At the SevenNet-l3i5 (machine-learned potential) level, CdHfN2 (R-3m) shows a unit cell volume (hexagonal axes, Z = 3) of 153.2 Å³ and a volume per atom of 12.76 Å³.
At the DFT-PBEsol level, NaLiPdF6 (P312) shows a unit cell volume of 114.8 Å³ and a number of atoms in the cell of 9.
At the B1WC level, RbLiCrO4 (P63, #173) shows a unit cell volume of 227.5 Å³ and a number of formula units Z of 2.
At the SevenNet-l3i5 (machine-learned potential) level, Hf2GeO6 (P-3m1) shows a unit cell volume of 93.83 Å³, a number of formula units Z of 1 and a volume per atom of 10.43 Å³.
At the r2SCAN+rVV10 level, C14H14N4O3S (P21, #4) shows a unit cell volume of 671.0 Å³, a number of atoms in the cell of 72 and a volume per atom of 9.320 Å³.
According to r2SCAN+rVV10, GeSb4Te4 (P-3m1) has a unit cell volume of 279.1 Å³ and a number of formula units Z of 1.
At the DFT-PBEsol level, tetragonal LiH2N shows a unit cell volume (Z = 8) of 244.8 Å³.
According to DFT-HSE06, AlGa3SnSb2Te (Cm, #8) has a unit cell volume of 473.5 Å³ and a number of formula units Z of 2.